DFT results

According to PBEsol+DMFT, the (110) surface of Co2ZnAl3 [P4/mmm] (6.1 Å film) has an electronic heat capacity coefficient of 19.248 mJ/(mol K²).
At the DFT (r2SCAN) level, intermetallic Hf₂MnCo [P4/mmm] shows an energy above the convex hull of 66 meV/atom, an E_coh per atom of 5.38 eV/atom, a total DOS at the Fermi energy of 0.45 per eV per atom, a Sommerfeld constant without mass enhancement of 4.28 mJ/(mol K²), a crystal density of 12.52 g cm⁻³ and a formation energy per atom including spin-orbit coupling of -0.224 eV/atom.
According to DFT (r2SCAN), intermetallic V₂FeRh₃ [Cmmm] has an energy above the convex hull of 0.0 meV/atom, an E_coh per atom of 5.44 eV/atom, a total DOS at the Fermi energy of 0.60 per eV per atom, a Sommerfeld constant without mass enhancement of 8.40 mJ/(mol K²) and a crystal density of 9.67 g cm⁻³.
At the PBEsol+DMFT level, tetragonal dimolybdenum nitride (Mo2N) shows an electronic heat capacity coefficient of 6.501 mJ/(mol K²).
At the DFT (r2SCAN) level, intermetallic Fe₂Rh₃Pd [P4/mmm] shows an energy above the convex hull of 42 meV/atom, an E_coh per atom of 5.09 eV/atom, a total DOS at the Fermi energy of 0.45 per eV per atom, a Sommerfeld constant without mass enhancement of 6.30 mJ/(mol K²) and a crystal density of 10.48 g cm⁻³.
According to r2SCAN+U, Sr2NiTaO6 [I4/m] has an energy above the convex hull of 31 meV/atom, a total DOS at the Fermi energy of 0.04 per eV per atom, a Sommerfeld constant without mass enhancement of 1.0 mJ/(mol K²), a crystal density of 7.03 g cm⁻³ and a formation energy per atom including spin-orbit coupling of -2.792 eV/atom.
At the PBEsol+DMFT level, intermetallic Nb₂Co₈NiTi [P3m1] shows an electronic heat capacity coefficient of 62.15 mJ/(mol K²).
At the a learned potential, harmonic, at constant volume, without any electrons' part, on a structure that the potential relaxed and DFT didn't level, HfTi3N4 [Cmmm] shows a constant-volume heat capacity CV at 298 K (MLIP, harmonic approximation) of 148.0 J/(mol K).
According to DFT (r2SCAN), intermetallic HfCoPd₂ [P4/mmm] has an energy above the convex hull of 134 meV/atom, an E_coh per atom of 5.36 eV/atom, a total DOS at the Fermi energy of 0.32 per eV per atom, a Sommerfeld constant without mass enhancement of 3.04 mJ/(mol K²), a crystal density of 12.55 g cm⁻³ and a formation energy per atom including spin-orbit coupling of -0.536 eV/atom.
At the DFT (r2SCAN) level, intermetallic Ba₉PdPt₃ [P2₁/m] shows an energy above the convex hull of 53 meV/atom, an E_coh per atom of 3.60 eV/atom, a total DOS at the Fermi energy of 0.65 per eV per atom, a Sommerfeld constant without mass enhancement of 20.0 mJ/(mol K²), a crystal density of 5.48 g cm⁻³ and a formation energy per atom including spin-orbit coupling of -0.530 eV/atom.
According to PBEsol+DMFT, ReNb₂WSe₈ (rhenium niobium tungsten selenide) [P6̄m2] has an electronic heat capacity coefficient of 18.11 mJ/(mol K²).
According to PBEsol+DMFT, intermetallic CrFe₅Ni [R3m] has an electronic heat capacity coefficient of 59.885 mJ/(mol K²).
According to DFT (r2SCAN), BaLaMg2Ni [P4/mmm] has an energy above the convex hull of 45 meV/atom, an E_coh per atom of 2.93 eV/atom, a total DOS at the Fermi energy of 0.53 per eV per atom, a Sommerfeld constant without mass enhancement of 6.30 mJ/(mol K²) and a crystal density of 4.35 g cm⁻³.
At the r2SCAN+rVV10 level, BaMg2Sb2 [I4/mmm] shows a phonon entropy at 50 K of 35.5 J/(mol K), a phonon entropy at 100 K of 84.5 J/(mol K), a phonon entropy at 200 K of 155.0 J/(mol K), a phonon entropy at 298 K of 201.0 J/(mol K), a phonon entropy at 600 K of 286.0 J/(mol K) and a phonon entropy at 1000 K of 349.0 J/(mol K).
According to r2SCAN+rVV10, Na4MnNp3Se8 [R-3m] has an E_coh per atom of 4.33 eV/atom, a total DOS at the Fermi energy of 0.17 per eV per atom, a Sommerfeld constant without mass enhancement of 6.6 mJ/(mol K²), a crystal density of 6.12 g cm⁻³ and a formation energy per atom including spin-orbit coupling of -1.548 eV/atom.
At the DFT (r2SCAN) level, intermetallic Nb₂W₃Mo₂ [R3̄m] shows an energy above the convex hull of 1 meV/atom, an E_coh per atom of 6.95 eV/atom, a total DOS at the Fermi energy of 0.43 per eV per atom, a Sommerfeld constant without mass enhancement of 7.14 mJ/(mol K²), a crystal density of 13.52 g cm⁻³ and a formation energy per atom including spin-orbit coupling of -0.084 eV/atom.
At the r2SCAN+U level, FNiO₂ [C222₁] shows a heat capacity at constant volume (50 K) of 11.2 J/(mol K), a heat capacity at constant volume (100 K) of 32.0 J/(mol K), a heat capacity at constant volume (200 K) of 61.2 J/(mol K), a heat capacity at constant volume (298 K) of 76.0 J/(mol K), a heat capacity at constant volume (600 K) of 91.6 J/(mol K) and a heat capacity at constant volume (1000 K) of 96.4 J/(mol K).
At the r2SCAN+rVV10 level, amorphous Zn54In22Sn19Ga5 oxide (remark: a learned potential made the glass) shows a S_vib(300 K) of 2.69 k_B per atom and a ZPVE of 61.0 meV/atom.
According to DFT (r2SCAN), intermetallic Y₃Ag₄Ga₂ [C2/m] has an energy above the convex hull of 50 meV/atom, an E_coh per atom of 3.72 eV/atom, a total DOS at the Fermi energy of 0.58 per eV per atom, a Sommerfeld constant without mass enhancement of 12.24 mJ/(mol K²) and a crystal density of 7.20 g cm⁻³.
At the DFT (r2SCAN) level, intermetallic ScNiPdIn [F4̄3m] shows an energy above the convex hull of 33 meV/atom, an E_coh per atom of 4.44 eV/atom, a total DOS at the Fermi energy of 0.53 per eV per atom, a Sommerfeld constant without mass enhancement of 5.04 mJ/(mol K²) and a crystal density of 8.26 g cm⁻³.
According to DFT (r2SCAN), intermetallic FeNi [Pmmn] has an energy above the convex hull of 62 meV/atom, an E_coh per atom of 4.70 eV/atom, a total DOS at the Fermi energy of 0.68 per eV per atom, a Sommerfeld constant without mass enhancement of 3.22 mJ/(mol K²) and a crystal density of 8.45 g cm⁻³. As measured, FeNi (tetrataenite, P4/mmm) has a density of 8.275 g/cm³ (calculated from cell).
According to DFT (r2SCAN), YSc₃O (yttrium scandium oxide) [P2₁/c] has an energy above the convex hull of 79 meV/atom, an E_coh per atom of 5.02 eV/atom, a total DOS at the Fermi energy of 0.64 per eV per atom, a Sommerfeld constant without mass enhancement of 7.55 mJ/(mol K²) and a crystal density of 3.85 g cm⁻³.
According to r2SCAN, harmonic, intermetallic BaHg [Pm3̄m] has a r2SCAN ratio of the top to the bottom of the first phonon gap (1 if gapless) of 1, a r2SCAN-calculated energy of zero-point motion of 10.1 meV/atom and an entropy of lattice vibrations at 298 K at the r2SCAN level of 120.0 J/(mol K).
According to DFT (r2SCAN), intermetallic PdPt₃Al₄ [R3] has an energy above the convex hull of 0.0 meV/atom, an E_coh per atom of 5.51 eV/atom, a total DOS at the Fermi energy of 0.17 per eV per atom, a Sommerfeld constant without mass enhancement of 3.28 mJ/(mol K²), a crystal density of 11.47 g cm⁻³ and a formation energy per atom including spin-orbit coupling of -1.053 eV/atom.
According to r2SCAN+rVV10, Sc4ZrSb5 [Immm] has an energy above the convex hull of 12 meV/atom, an E_coh per atom of 4.74 eV/atom, a total DOS at the Fermi energy of 0.25 per eV per atom, a Sommerfeld constant without mass enhancement of 6.0 mJ/(mol K²), a crystal density of 5.85 g cm⁻³ and a formation energy per atom including spin-orbit coupling of -1.060 eV/atom.
According to DFT (r2SCAN), Gd2B3C2 [Cmmm] has an energy above the convex hull of 0.0 meV/atom, an E_coh per atom of 6.53 eV/atom, a total DOS at the Fermi energy of 0.23 per eV per atom, a Sommerfeld constant without mass enhancement of 3.78 mJ/(mol K²) and a crystal density of 7.07 g cm⁻³.
According to DFT (r2SCAN), Y2PtZn5 [Cmcm] has an energy above the convex hull of 42 meV/atom, an E_coh per atom of 3.24 eV/atom, a total DOS at the Fermi energy of 0.39 per eV per atom, a Sommerfeld constant without mass enhancement of 7.44 mJ/(mol K²), a crystal density of 7.90 g cm⁻³ and a formation energy per atom including spin-orbit coupling of -0.573 eV/atom.
According to r2SCAN+rVV10, In₂BiTe (indium bismuth telluride) [Cmcm] has an energy above the convex hull of 76 meV/atom, an E_coh per atom of 2.75 eV/atom, a total DOS at the Fermi energy of 0.27 per eV per atom, a Sommerfeld constant without mass enhancement of 2.60 mJ/(mol K²), a crystal density of 7.22 g cm⁻³ and a formation energy per atom including spin-orbit coupling of -0.159 eV/atom.
At the DFT (r2SCAN) level, YPa₂S₃ (yttrium protactinium sulfide) [I4/mmm] shows an energy above the convex hull of 0.0 meV/atom, an E_coh per atom of 6.20 eV/atom, a total DOS at the Fermi energy of 1.25 per eV per atom, a Sommerfeld constant without mass enhancement of 17.70 mJ/(mol K²), a crystal density of 8.57 g cm⁻³ and a formation energy per atom including spin-orbit coupling of -1.926 eV/atom.
At the DFT (r2SCAN) level, YAG (YAG) (Y3Al5O12) shows a heat capacity at constant volume (50 K) of 24 J/(mol K), a heat capacity at constant volume (100 K) of 100 J/(mol K), a heat capacity at constant volume (200 K) of 254 J/(mol K), a heat capacity at constant volume (298 K) of 346 J/(mol K), a heat capacity at constant volume (600 K) of 450 J/(mol K) and a heat capacity at constant volume (1000 K) of 480 J/(mol K). When it is measured, the heat capacity is 350 J/(mol K) (garnet, single crystal, 300 K).
At the PBEsol+DMFT level, TiVN₂ (titanium vanadium nitride) [R3̄m] (uniaxial strain ∥ [112̄0]: +2.4%) shows an electronic heat capacity coefficient of 9.304 mJ/(mol K²).
At the PBEsol+DMFT level, TiMoSi (titanium molybdenum silicide) [Pnma] shows an electronic heat capacity coefficient of 4.587 mJ/(mol K²).